Computed values

We ran r2SCAN+U on BaCrP2O7 in P-1 and found that its net moment is 0.00 μB/formula unit. We ran r²SCAN on TbAuSn in P63mc (remark: 4f moments left out) and found that its total magnetic moment is 0.00 μB/formula unit. We ran LDA (VWN) on BiFeO3 in R3c (remark: not the ground state) and found that its net moment is 2.86 μB per formula unit. We ran r²SCAN on ThAu2Al2 in P4/nmm and found that its net magnetic moment is 0.00 μB per formula unit. When Mo5RuH5 in P3m1 is calculated with r²SCAN, the magnetic moment per formula unit is 0.00 μB. We ran GGA-PBEsol on ZrNi5Pt3 in Imm2 (remark: another spin order may be lower) and found that its net magnetic moment is 1.91 μB/formula unit. We ran r²SCAN on WCoB in Pnma and found that its total spin moment is 0.00 μB per formula unit. When NaYMg2Cd4Te8 in P-3m1 is calculated with r2SCAN+rVV10, the magnetic moment is 0.00 μB per formula unit. When Ti3Ni2Rh in P4/mmm is calculated with r²SCAN, the net magnetic moment is 0.8 μB/formula unit. When Mg2Ga2O5 in R3m is calculated with r²SCAN, the net magnetic moment per formula unit is 0.00 μB. We ran OFR2 on CrMoAg6S8 in Amm2 (remark: another spin order may be lower) and found that its net magnetic moment is 1.99 μB/formula unit. When Gd5Si3 in P63/mcm is calculated with r2SCAN+D4, the magnetic moment per formula unit is 38.01 μB. When KAgFeSe2 in Cccm is calculated with r²SCAN, the total magnetic moment is 0.00 μB/formula unit. We ran r2SCANh on Fr2AgBi in Cmcm and found that its total magnetic moment per formula unit is 0.00 μB. We ran vdW-DF2 on Eu3In2P4 in Pnnm and found that its net moment is 20.84 μB/formula unit. When YNi2F8 in I-42m is calculated with r²SCAN (remark: another spin order may be lower), the net moment per formula unit is 5.00 μB. When orthorhombic GeS2 in Fdd2 is calculated with r2SCAN+rVV10, the total magnetic moment is 0.00 μB per formula unit. When Pt3Fe in C2/m is calculated with GGA-PBEsol (remark: not the ground state), the total magnetic moment is 3.73 μB per formula unit. We ran HSEsol on Mn2NiPtS4O16 in C2/m (remark: another spin order may be lower) and found that its net moment is 10.00 μB per formula unit. When KRbMn2O3 in R-3m is calculated with GGA-PBEsol (remark: not the ground state), the net magnetic moment is 7.90 μB per formula unit. We ran r²SCAN on CaAcZn2 in Fm-3m and found that its total magnetic moment per formula unit is 0.00 μB. We ran r2SCAN+U on La2NiFeO6 in P21/c and found that its total spin moment per formula unit is 6.0 μB. We ran r2SCAN+U on TlFe2SnO6 in P1 and found that its magnetic moment per formula unit is 0.99 μB. When Sc3NiC4 in Immm is calculated with r²SCAN, the net magnetic moment is 0.00 μB/formula unit. We ran r²SCAN on BiNb2O6 in C2/m and found that its magnetic moment per formula unit is 0.00 μB. We ran r²SCAN on Hg2GeTe4 in I-4 and found that its total magnetic moment is 0.00 μB per formula unit. When pyrite-type NiSe2 in Pa-3 is calculated with r2SCAN-L, the net magnetic moment is 0.00 μB per formula unit. We ran GGA-PBE on TmCo2Ir2B4 in P42 (remark: 4f moments left out) and found that its total magnetic moment is 0.00 μB per formula unit. We ran r²SCAN on MnFePdNi in P2/m (remark: not the ground state) and found that its magnetic moment is 8.25 μB/formula unit. We ran GGA-PBEsol on NpRh2Ge2 in I4/mmm and found that its total spin moment per formula unit is 4.17 μB. When Mn4Fe2Pt2PdNi in I4mm is calculated with GGA-PBEsol (remark: another spin order may be lower), the magnetic moment is 19.11 μB/formula unit. We ran r²SCAN on CuNi3O4 in Pm-3m and found that its net magnetic moment is 0.00 μB/formula unit.